Simulation summary

r²SCAN run on AlRh4Si3 [R3] finished: modulus of elasticity in shear = 85.0 GPa, E = 226 GPa, Poisson's ratio = 0.33, ρ_calc = 8.30 g/cm^3, bulk modulus B = 216 GPa, universal elastic anisotropy (AU) = 0.09
r²SCAN+U run on Li2UO3 [Cmmm] finished: enthalpy of formation = -2.83 eV atom⁻¹
r²SCAN run on AlIrSrSi2 [I-4m2] finished: unsigned quadrupole coupling constant (QCC) of Al = 1.62 MHz, highest zero-field quadrupole resonance frequency of the Al nuclei = 0.487 MHz, EFG tensor eigenvalue Vzz for Si = 2.03 ×10²¹ V/m²
PBEsol run on Y3CuSnS7 [P63], +3% biaxial strain in the (0001) plane finished: lowest zone-center optical phonon frequency (negative if imaginary) = 56.48 cm^-1, mean high-frequency relative permittivity = 8.558, long-wavelength index of refraction (isotropic average) = 2.925, optical birefringence (extraordinary minus ordinary) = -0.015